DFT results

VRhPt6 (P4/mmm) / DFT-r2SCAN / energy above hull 47 meV/atom / cohesive energy 5.80 eV/atom / states at Fermi level 1.30 per eV per atom / unenhanced Sommerfeld coefficient 24.48 mJ/(mol K²) / density 18.54 g/cm³ / formation energy with spin-orbit coupling -0.267 eV/atom
RbMoBr$_6$ (C2/c, No. 15) / r2SCAN+U+rVV10 / isochoric heat capacity (50 K) 105.6 J/(mol K) / isochoric heat capacity (100 K) 159.2 J/(mol K) / isochoric heat capacity (200 K) 187.2 J/(mol K) / isochoric heat capacity (298 K) 193.6 J/(mol K) / isochoric heat capacity (600 K) 198.4 J/(mol K) / isochoric heat capacity (1000 K) 199.2 J/(mol K)
TaNi$_7$ (Fm$\bar{3}$m, No. 225), -3% uniaxial strain along [110] / PBEsol+DMFT / electronic heat capacity coefficient γ 41.704 mJ/(mol K²)
Ta$_2$Rh$_9$Cu (P4/mmm, No. 123) / DFT-r2SCAN / energy above hull 27 meV/atom / cohesive energy 6.14 eV/atom / states at Fermi level 0.86 per eV per atom / unenhanced Sommerfeld coefficient 24.4 mJ/(mol K²) / density 13.27 g/cm³ / formation energy with spin-orbit coupling -0.405 eV/atom
Ni$_5$Cu (P$\bar{6}$m2, No. 187) / PBEsol+DMFT / electronic heat capacity coefficient γ 128.34 mJ/(mol K²)
NbPd (P4/mmm, No. 123) / PET-OMAD-S (machine-learned potential) / entropy at 298.15 K 69.54 J/(mol K)
CuSn$_2$As$_3$ (Cc, No. 9) / r2SCAN+rVV10 / energy above hull 0.0 meV/atom / cohesive energy 3.47 eV/atom / states at Fermi level 0.014 per eV per atom / unenhanced Sommerfeld coefficient 0.18 mJ/(mol K²) / density 5.77 g/cm³ / formation energy with spin-orbit coupling -0.092 eV/atom
Sc$_4$Pd$_3$Ge (R$\bar{3}$m, No. 166) / DFT-r2SCAN / energy above hull 42 meV/atom / cohesive energy 4.91 eV/atom / states at Fermi level 0.64 per eV per atom / unenhanced Sommerfeld coefficient 12.08 mJ/(mol K²) / density 6.56 g/cm³